First-principles data

We ran PBEsol on TiMo7 (Im-3m) and found that its electron-phonon coupling constant λ is 0.259 and its electron mean free path at 300 K is 17.02 nm.
We ran r2SCAN on Ta3Al5 (Pmmm) and found that its electron-phonon coupling constant λ is 0.463 and its electron mean free path at 300 K is 6.382 nm.
We ran PBEsol on orthorhombic titanium tungsten carbide (Ti2W3C5) (No. 38) (remark: doubtful) and found that its electron-phonon coupling constant λ is 1.197 and its electron mean free path at 300 K is 1.227 nm.